- SrTiPt2Ga [I-4m2, #119]: LAK cell volume V (Z = 2) 208.3 Å³
- Fe2Pd3Ni3 [Pmmm]: LDA cell volume (8 atoms) 95.82 Å³